Q: What does r²SCAN+rVV10 with HSE06 band edges give for a Pmmn Ag3Sn(001) contact to P-3m1 Ge2Sb2Te5(0001) (remark: this method failed a lab check: a barrier's change between two metals on one substrate)?
A: The barrier height ΦBn is -0.0571 eV and the barrier height ΦBp is 0.390 eV.

Task: estimate the DFT-HSE06 result for Al in place of Ga or In at the interface of TiN(001) on In0.5Ga0.5As(001) (1.44×10¹⁴ per cm²) (remark: the Fermi level reaches a band edge; an idealized interface; the same calculation in r2SCAN failed its lab check on Si and Ge).
Answer: electron barrier height -0.23 eV and SBH for holes 0.86 eV

Q: What does r²SCAN with HSE06 band edges give for a TiNi contact on GaN(10-10) (remark: this method failed its lab check)?
A: The barrier height ΦBn is 0.48 eV and the barrier height ΦBp is 2.67 eV.

Q: What does r²SCAN with HSE06 band edges give for ZrSi2 on CdS(10-10) (remark: this method failed a lab check: a barrier's change between two contacts on one III–V crystal; this method failed a lab check: a barrier's change between two nitrides or other such compounds on Si or Ge)?
A: The barrier height ΦBn is 0.234 eV and the barrier height ΦBp is 1.93 eV.

Task: estimate the r²SCAN with HSE06 band edges result for a NiSi2 contact on Si(001), with W segregation (remark: this method failed its lab check).
Answer: barrier height ΦBn 0.34 eV and barrier height ΦBp 0.78 eV

Q: What does r²SCAN+rVV10 with HSE06 band edges give for a Fm-3m Rh(100) contact to Fm-3m MgO(100) (remark: this method failed a lab check: a barrier's change between two metals on one substrate)?
A: The barrier height ΦBn is 3.73 eV and the barrier height ΦBp is 2.97 eV.

Task: estimate the r²SCAN+rVV10 with HSE06 band edges result for a P63/mmc Sr(0001) contact to I4/mmm Ba4As2O(001) (remark: this method failed a lab check: a barrier's change between two metals on one substrate).
Answer: barrier height ΦBn -0.29 eV and barrier height ΦBp 1.43 eV

Q: What does DFT-r2SCAN give for substitutional Ti on the Co site at the CoSi2(001)/Si(001) interface (7-fold model) (areal density 1.69 × 10¹⁴ cm⁻²) (remark: another sort of site lies lower; a lone dopant may differ; an idealized interface; this method failed its lab check)?
A: The electron barrier height is 0.34 eV and the SBH for holes is 0.43 eV.

Q: What does r²SCAN with HSE06 band edges give for an Al contact on Cd2SeTe(001) (remark: this method failed a lab check: a barrier's change between two contacts on one III–V crystal; this method failed a lab check: a barrier's change between two nitrides or other such compounds on Si or Ge)?
A: The barrier height ΦBn is -0.09 eV and the barrier height ΦBp is 1.19 eV.

Task: estimate the r²SCAN+rVV10 with HSE06 band edges result for 1L GaTe contacted by Re(0001) (remark: this method failed a lab check: a barrier's change between two contacts, against spectra).
Answer: barrier height ΦBn 0.519 eV and barrier height ΦBp 1.603 eV

Task: estimate the r²SCAN+rVV10 with HSE06 band edges result for a Fm-3m Au(100) contact to P21/c NdSe2(100) (remark: this method failed a lab check: a barrier's change between two metals on one substrate; 4f levels left out).
Answer: barrier height ΦBn -0.16 eV and barrier height ΦBp 0.60 eV

Task: estimate the r²SCAN+rVV10 with HSE06 band edges result for a Pnnm CrB4(101) contact to Fd-3m Ge(100) (remark: this method failed a lab check: a barrier's change between two metals on one substrate).
Answer: barrier height ΦBn 0.87 eV and barrier height ΦBp -0.20 eV

Q: What does r²SCAN+rVV10 with HSE06 band edges give for RuAl(110) on CaF2(111) (fluorite structure)?
A: The barrier height ΦBn is 3.71 eV.

Q: What does r²SCAN with HSE06 band edges give for Rh on BeTe(001) (remark: this method failed a lab check: a barrier's change between two contacts on one III–V crystal; this method failed a lab check: a barrier's change between two nitrides or other such compounds on Si or Ge)?
A: The barrier height ΦBn is 2.04 eV and the barrier height ΦBp is 0.36 eV.

Task: estimate the r²SCAN with HSE06 band edges result for a Nb3Pt contact on Si(110) (remark: this method failed its lab check).
Answer: barrier height ΦBn 0.52 eV and barrier height ΦBp 0.60 eV

Task: estimate the r²SCAN+rVV10 with HSE06 band edges result for an I4/m Ta4N5(001) contact to Fm-3m KCl(100) (remark: this method failed a lab check: a barrier's change between two metals on one substrate).
Answer: barrier height ΦBn 1.42 eV and barrier height ΦBp 5.17 eV

Q: What does r²SCAN+rVV10 with HSE06 band edges give for P63/mmc Tm(0001) on P-4m2 InGaAs2(100) [zincblende (110)] (remark: this method failed a lab check: a barrier's change between two metals on one substrate; 4f levels left out)?
A: The barrier height ΦBn is -0.326 eV and the barrier height ΦBp is 0.885 eV.

Q: What does r²SCAN with HSE06 band edges give for a MgY contact on GaN(000-1) (remark: this method failed its lab check)?
A: The barrier height ΦBn is 0.48 eV and the barrier height ΦBp is 2.67 eV.

Q: What does r²SCAN+rVV10 with HSE06 band edges give for 1L InSe contacted by Zr(0001) (remark: the sheet didn't stay whole; this method failed a lab check: a barrier's change between two contacts, against spectra)?
A: The barrier height ΦBn is 0.934 eV and the barrier height ΦBp is 1.478 eV.

Q: What does r²SCAN+rVV10 with HSE06 band edges give for a Fm-3m ScS(100) contact to P212121 BaSiO3(001) (remark: this method failed a lab check: a barrier's change between two metals on one substrate)?
A: The barrier height ΦBn is 1.12 eV and the barrier height ΦBp is 5.34 eV.

Task: estimate the r²SCAN+rVV10 with HSE06 band edges result for P63/mmc Pr(0001) on I41/a CaZnF4(112) (remark: this method failed a lab check: a barrier's change between two metals on one substrate; 4f levels left out).
Answer: barrier height ΦBn 0.43 eV and barrier height ΦBp 7.39 eV

Q: What does r²SCAN+rVV10 with HSE06 band edges give for a Cmcm LaRh(010) contact to Pbam Ca2SnO4(010) (remark: this method failed a lab check: a barrier's change between two metals on one substrate)?
A: The barrier height ΦBn is 1.07 eV and the barrier height ΦBp is 3.41 eV.

Q: What does r²SCAN+rVV10 with HSE06 band edges give for an Y(0001) coating on bixbyite-structured Sc2O3(110)?
A: The barrier height ΦBn is 1.02 eV.

Q: What does r²SCAN+rVV10 with HSE06 band edges give for an In(101) coating on SiO2(110) (rutile type)?
A: The barrier height ΦBn is 2.93 eV.